Simulation summary

r2SCAN meta-GGA run on hexagonal TiTa3B8 [P6/mmm, hexagonal] finished: cell volume V = 107.5 Å³, number of formula units Z = 1
r2SCAN+rVV10 run on monoclinic Rb3CrPu2Te6 [C2/m, monoclinic] finished: volume of the conventional unit cell (Z = 2) = 864.5 Å³, volume per atom = 36.02 Å³
r2SCAN+D3(BJ) run on triclinic C10H10AuN2Te8 [P-1, triclinic] finished: cell volume V = 1107 Å³, number of atoms in the cell = 62, volume per atom = 17.86 Å³
PBE+D3(BJ) run on zinc-blende GaAs [F-43m] finished: unit cell volume (Z = 4) = 185.4 Å³
MS2 run on alpha-SrSiO3 [C2/c] finished: cell volume V (60 atoms) = 893.4 Å³
MACE-MPA-0 (machine-learned potential) run on SmIr2Si2 [I4/mmm] finished: unit-cell volume = 169.6 Å³, number of formula units Z = 2
r2SCAN+rVV10 run on tetragonal ordered Cd0.5Zn0.5Te [P-4m2, tetragonal] finished: cell volume = 124.9 Å³, number of atoms in the cell = 4
r2SCAN0 run on zabuyelite (Li2CO3) finished: volume of the unit cell = 227.0 Å³, number of atoms in the cell = 24, volume per atom = 9.460 Å³
GFN1-xTB (tight binding) run on In6SbAs5 [P3m1] finished: unit cell volume (Z = 1) = 350.1 Å³, volume per atom = 29.17 Å³
r2SCAN meta-GGA run on tetragonal PrRuSi [P4/nmm, tetragonal] finished: cell volume V = 126.2 Å³, number of formula units Z = 2, volume per atom = 21.04 Å³
HSE06 hybrid DFT run on cubic ZrCu2Cd [Fm-3m, cubic] finished: volume of the conventional unit cell (Z = 4) = 260.2 Å³, volume per atom = 16.26 Å³
r2SCAN meta-GGA run on MoTa2W3 [P2/m] finished: unit cell volume = 98.53 Å³, number of atoms in the cell = 6, volume per atom = 16.42 Å³
GGA-PBEsol run on TaMn3 [P3m1] finished: unit-cell volume (Z = 3) = 147.6 Å³
r2SCANh run on tetragonal CrTiMoO6 [P42nm, tetragonal] finished: unit-cell volume (Z = 2) = 187.2 Å³
r2SCAN meta-GGA run on cubic LiTiRhSn [F-43m, cubic] finished: volume of the conventional unit cell = 246.7 Å³, number of formula units Z = 4
DFT-LDA run on K2Ca2AsP [P4mm] finished: unit cell volume = 182.5 Å³, number of formula units Z = 1